With r2SCAN+rVV10 and r2SCAN, we obtain for struvite-type RbMgAsO4·6H2O a strongest infrared line of 3163 cm-1, a strongest infrared line's intensity of 4581 km/mol, a total infrared intensity of 34186 km/mol and a highest polar longitudinal frequency of 3559 cm-1.
Calculations on NaSr3Be3(BO3)3F4 (R3m) with r2SCAN yield a strongest infrared line of 1273 cm-1, a strongest infrared line's intensity of 5506 km/mol, a total infrared intensity of 13991 km/mol and a highest polar longitudinal frequency of 1384 cm-1.
Calculations on KNaNdNbO5 (P4/nmm, #129) with r2SCAN yield a strongest infrared line of 362 cm-1, a strongest infrared line's intensity of 1752 km/mol, a total infrared intensity of 5963 km/mol and a highest polar longitudinal frequency of 850 cm-1.
With r2SCAN and HSE06, we obtain for scheelite EuVO4 a strongest infrared line of 714 cm-1, a strongest infrared line's intensity of 4800 km/mol, a total infrared intensity of 8150 km/mol and a highest polar longitudinal frequency of 953 cm-1.
With r2SCAN, we obtain for Ba3CaGe2O6 (P-3m1, #164) a strongest infrared line of 566 cm-1, a strongest infrared line's intensity of 2894 km/mol, a total infrared intensity of 7846 km/mol and a highest polar longitudinal frequency of 708 cm-1.
With r2SCAN, we obtain for Rb3Er(PO4)2 (P-3m1, #164) a strongest infrared line of 970 cm-1, a strongest infrared line's intensity of 5019 km/mol, a total infrared intensity of 9188 km/mol and a highest polar longitudinal frequency of 1165 cm-1.
With r2SCAN, we obtain for Au3ScO6 (P-1, #2) a strongest infrared line of 661 cm-1, a strongest infrared line's intensity of 2002 km/mol, a total infrared intensity of 5915 km/mol and a highest polar longitudinal frequency of 744 cm-1.
Calculations on Ca2V2O7 (C2/m) with r2SCAN yield a strongest infrared line of 745 cm-1, a strongest infrared line's intensity of 3152 km/mol, a total infrared intensity of 10830 km/mol and a highest polar longitudinal frequency of 993 cm-1.
Calculations on gamma-Ba4Ta2O9 (P6_3/m, #176) with r2SCAN yield a strongest infrared line of 625 cm-1, a strongest infrared line's intensity of 4209 km/mol, a total infrared intensity of 12296 km/mol and a highest polar longitudinal frequency of 786 cm-1.
With PBEsol+U, we obtain for EuBO3 (P-1, #2) a strongest infrared line of 1322 cm-1, a strongest infrared line's intensity of 1038 km/mol, a total infrared intensity of 4653 km/mol and a highest polar longitudinal frequency of 1441 cm-1.
With r2SCAN and PBEsol+U, we obtain for Cu2CoSiS4 (I-42m) a strongest infrared line of 474 cm-1, a strongest infrared line's intensity of 1273 km/mol, a total infrared intensity of 2233 km/mol and a highest polar longitudinal frequency of 503 cm-1.
Calculations on Gd6IrO12 (R-3, #148) with r2SCAN and PBEsol+U yield a strongest infrared line of 327 cm-1, a strongest infrared line's intensity of 4916 km/mol, a total infrared intensity of 19987 km/mol and a highest polar longitudinal frequency of 628 cm-1.
With r2SCAN, we obtain for Na3SbS3 (P2_13, #198) a strongest infrared line of 312 cm-1, a strongest infrared line's intensity of 443 km/mol, a total infrared intensity of 1911 km/mol and a highest polar longitudinal frequency of 355 cm-1.
With r2SCAN+U+rVV10 and HSE06, we obtain for Mn3In2F8 (C2/m, #12) a strongest infrared line of 326 cm-1, a strongest infrared line's intensity of 867 km/mol, a total infrared intensity of 3477 km/mol and a highest polar longitudinal frequency of 441 cm-1.
With r2SCAN+rVV10 and r2SCAN, we obtain for orthorhombic Ga2Se3 (Imm2) a strongest infrared line of 207 cm-1, a strongest infrared line's intensity of 351 km/mol, a total infrared intensity of 1024 km/mol and a highest polar longitudinal frequency of 306 cm-1.
With r2SCAN, we obtain for BaVO2(PO4) (P2_1/c, #14) a strongest infrared line of 913 cm-1, a strongest infrared line's intensity of 1187 km/mol, a total infrared intensity of 7644 km/mol and a highest polar longitudinal frequency of 1153 cm-1.
Calculations on defect chalcopyrite CdIn2Te4 with r2SCAN+rVV10 and r2SCAN yield a strongest infrared line of 161 cm-1, a strongest infrared line's intensity of 309 km/mol, a total infrared intensity of 900 km/mol and a highest polar longitudinal frequency of 185 cm-1.
Calculations on LaSF (P6_3/mmc, #194) with r2SCAN yield a strongest infrared line of 168 cm-1, a strongest infrared line's intensity of 747 km/mol, a total infrared intensity of 1498 km/mol and a highest polar longitudinal frequency of 403 cm-1.
With r2SCAN, we obtain for pyrite-type ZnO2 a strongest infrared line of 263 cm-1, a strongest infrared line's intensity of 602 km/mol, a total infrared intensity of 760 km/mol and a highest polar longitudinal frequency of 457 cm-1.
Calculations on Ca3ZnMnO6 (R-3c, #167) with r2SCAN+U and HSE06 yield a strongest infrared line of 290 cm-1, a strongest infrared line's intensity of 1601 km/mol, a total infrared intensity of 8566 km/mol and a highest polar longitudinal frequency of 691 cm-1.
Calculations on ScTiIrO6 (P-31c, #163) with PBEsol+U yield a strongest infrared line of 395 cm-1, a strongest infrared line's intensity of 1895 km/mol, a total infrared intensity of 13736 km/mol and a highest polar longitudinal frequency of 727 cm-1.
Calculations on Ba4SnTe5 (I4, #79) with r2SCAN+rVV10 and r2SCAN yield a strongest infrared line of 42 cm-1, a strongest infrared line's intensity of 395 km/mol, a total infrared intensity of 1708 km/mol and a highest polar longitudinal frequency of 145 cm-1.
Calculations on tetragonal chalcocite (Cu2S) with r2SCAN yield a strongest infrared line of 297 cm-1, a strongest infrared line's intensity of 149 km/mol, a total infrared intensity of 323 km/mol and a highest polar longitudinal frequency of 326 cm-1.
With r2SCAN, we obtain for Tl2TiGe3O9 (P6_3/m, #176) a strongest infrared line of 753 cm-1, a strongest infrared line's intensity of 3489 km/mol, a total infrared intensity of 14933 km/mol and a highest polar longitudinal frequency of 892 cm-1.